Tersoff (force field) run on ST12 Si finished: volume of the unit cell = 229.6 Å³, number of atoms in the cell = 12, volume per atom = 19.13 Å³
r2SCAN meta-GGA run on Ti2CoS3 (space group P6322, no. 182) (remark: not the ground state) finished: unit cell volume = 185.1 Å³, number of formula units Z = 2
r2SCAN meta-GGA run on BiF3 (space group Pm-3m, no. 221) finished: volume of the unit cell = 92.32 Å³, number of formula units Z = 1
r2SCAN+rVV10 run on Sr3Rh2Sb4 (space group C2/m, no. 12) finished: cell volume V (Z = 2) = 482.2 Å³
r2SCAN meta-GGA run on Sc3Ni (space group Cmcm) finished: unit cell volume (Z = 4) = 330.7 Å³, volume per atom = 20.67 Å³
vdW-DF-cx run on CaZnSeTe (space group R3m, no. 160) finished: cell volume (hexagonal axes, 12 atoms) = 377.8 Å³, volume per atom = 31.48 Å³
r2SCAN+SOC run on NbPt3Al2 (space group P4/mmm) finished: unit cell volume (Z = 1) = 89.35 Å³, volume per atom = 14.89 Å³
r2SCAN meta-GGA run on Mg3ZnO4 (space group Cmmm, no. 65) finished: unit cell volume (16 atoms) = 150.4 Å³, volume per atom = 9.400 Å³
r2SCAN meta-GGA run on Hf2Si2AsTe (space group Pmma, no. 51) finished: unit cell volume (Z = 2) = 229.4 Å³
r2SCAN meta-GGA run on Y2Pt3In5 (space group Cmc21) finished: unit cell volume = 861.2 Å³, number of atoms in the cell = 40
rev-vdW-DF2 run on Sb4AsSe7 (space group P-3m1) finished: conventional cell volume (Z = 1) = 316.0 Å³
DFT (PBEsol) run on Li2ZnGeS4 (space group Ama2, no. 40) finished: unit cell volume (32 atoms) = 625.5 Å³, volume per atom = 19.55 Å³
r2SCAN meta-GGA run on Ba2PtAu2 (space group C2/m) finished: unit-cell volume = 285.5 Å³, number of formula units Z = 2
r2SCAN meta-GGA run on YPd5Te (space group P4/mmm, no. 123) finished: conventional cell volume = 128.4 Å³, number of atoms in the cell = 7, volume per atom = 18.34 Å³
r2SCAN meta-GGA run on RaSiCl6 (space group R-3m, no. 166) finished: unit cell volume (hexagonal axes, 24 atoms) = 617.8 Å³
HSE06 hybrid DFT run on YCoC (space group P42/mmc, no. 131) (remark: doubtful) finished: volume of the conventional unit cell = 94.16 Å³, number of atoms in the cell = 6